compound  symmetry  method  result
bcc Cu  -  SevenNet-l3i5 (machine-learned potential)  unit cell volume 23.72 Å³; number of atoms in the cell 2; volume per atom 11.86 Å³
BiNaS2  Pm  r2SCAN+rVV10  volume of the conventional unit cell 94.54 Å³; number of atoms in the cell 4
BPH3F5  R3m  r2SCAN+D4  cell volume V (hexagonal axes, 30 atoms) 330.3 Å³
Sn2RaSe5  Pbam  r2SCAN+rVV10  unit-cell volume 966.7 Å³; number of atoms in the cell 32; volume per atom 30.21 Å³
MgCa2NP  P4/mmm  r2SCAN  volume of the unit cell 93.11 Å³; number of formula units Z 1
Ag2BeGeS4  I-42m  MS1  volume of the conventional unit cell (Z = 2) 317.9 Å³
MnP-type PtGe  -  PET-OMat-S (machine-learned potential)  unit cell volume (Z = 4) 134.7 Å³; volume per atom 16.83 Å³
IrYNaO4  Amm2  r2SCAN  unit-cell volume 487.2 Å³; number of atoms in the cell 42
Nb3Ta8Ge3C6As3  C2/m  r2SCAN  volume of the conventional unit cell (92 atoms) 1311 Å³
SnPdLa  P-62m  SevenNet-l3i5 (machine-learned potential)  volume of the unit cell (Z = 3) 219.3 Å³
AlInO3  R3m  PET-OMAD-S+D3(BJ) (machine-learned potential)  cell volume V (hexagonal axes) 161.5 Å³; number of formula units Z 3; volume per atom 10.77 Å³
AuLuO2  P63/mmc  r2SCANh  unit cell volume (Z = 2) 124.8 Å³